First-principles data

As2CuSb (I-42d, tetragonal)
functional: MACE-MPA-0 (machine-learned potential)
lowest optical phonon at the zone centre (negative if imaginary): 62.22 cm⁻¹

As3GaP2Sb4 (Imm2, orthorhombic)
functional: DFT (r2SCAN)
lowest optical phonon at the zone centre (negative if imaginary): -36.55 cm⁻¹

Hg6S3Se2Te (R3m, rhombohedral)
functional: MACE-MPA-0 (machine-learned potential)
lowest optical phonon at the zone centre (negative if imaginary): 15.34 cm⁻¹

Nb8Ni3Ru (C2/m, monoclinic)
functional: DFT (r2SCAN)
lowest optical phonon at the zone centre (negative if imaginary): 90.15 cm⁻¹

Cd4Se2Te3Zn (R3m, rhombohedral)
functional: PET-MAD-S 1.6+D3(BJ) (machine-learned potential)
lowest optical phonon at the zone centre (negative if imaginary): 20.63 cm⁻¹
mean lattice thermal conductivity at 300 K: 3.180 W/(m K)
lattice thermal conductivity across the c axis at 300 K: 3.461 W/(m K)
mean lattice thermal conductivity at 300 K with a single isotope of each element: 3.222 W/(m K)

BC4CuN4 (P-43m, cubic), ε_biax = +1.2% in the (111) plane
functional: DFT (PBEsol)
lowest optical phonon at the zone centre (negative if imaginary): 91.92 cm⁻¹
mean electronic relative permittivity: 3.251
long-wavelength refractive index (mean over directions): 1.803
birefringence (extraordinary less ordinary index): -0.016

In4GaP4Bi (Imm2)
functional: DFT (PBEsol)
lowest optical phonon at the zone centre (negative if imaginary): 16.39 cm⁻¹

B2Cl3I3 (P-6, hexagonal), 1 GPa
functional: HSE06+D3
lowest optical phonon at the zone centre (negative if imaginary): 33.20 cm⁻¹

PtRhSi2Ti2 (P-6m2, hexagonal)
functional: DFT (PBEsol)
lowest optical phonon at the zone centre (negative if imaginary): 77.71 cm⁻¹

AlCu4Ta (F-43m, cubic)
functional: DFT (PBEsol)
lowest optical phonon at the zone centre (negative if imaginary): 66.03 cm⁻¹

AuCuSi2Sr (I-4m2, tetragonal), [001] axis strained by +1.6%, remaining dimensions unchanged
functional: DFT (PBEsol)
lowest optical phonon at the zone centre (negative if imaginary): 73.74 cm⁻¹

AsGaIn3P3 (Pm, monoclinic), ε_biax = -1.5% in the (001) plane
functional: hybrid DFT (HSE06)
lowest optical phonon at the zone centre (negative if imaginary): 58.53 cm⁻¹

Al3BN3P (P3m1, trigonal)
functional: DFT (r2SCAN)
lowest optical phonon at the zone centre (negative if imaginary): 145.3 cm⁻¹
mean lattice thermal conductivity at 300 K: 213.3 W/(m K)
lattice thermal conductivity across the c axis at 300 K: 249.6 W/(m K)
lattice thermal conductivity along the c axis at 300 K: 140.8 W/(m K)
mean lattice thermal conductivity at 300 K with a single isotope of each element: 216.1 W/(m K)

Ga4InP2Sb3 (R3m, rhombohedral), 1 GPa
functional: PET-MAD-S 1.6 (machine-learned potential)
lowest optical phonon at the zone centre (negative if imaginary): 34.95 cm⁻¹

MnNbO6V (P1, triclinic), in the CuNbVO6 lattice
functional: SevenNet-l3i5 (machine-learned potential)
lowest optical phonon at the zone centre (negative if imaginary): 85.16 cm⁻¹

CV2 (P-3m1, trigonal), [11-20] axis strained uniaxially by -2.4%
functional: DFT (r2SCAN)
lowest optical phonon at the zone centre (negative if imaginary): 213.8 cm⁻¹